Simulation summary

* Hg3ZnTe4 (space group I-42m): Boltzmann equation in the hybrid HSE06 (remark: k-mesh untested) anisotropy factor κ_lat(max)/κ_lat(min) at T = 300 K from the BTE with the HSE06 hybrid functional 1.01, smallest eigenvalue of κ_lat (HSE06, phonon BTE, T = 300 K) 0.99 W/mK, HSE06 lattice thermal conductivity κ_lat at 300 K, averaged over x, y and z 1 W/mK